- ZrRuCoAl (F-43m): MACE-MPA-0 (machine-learned potential) energy of formation -0.59 eV per atom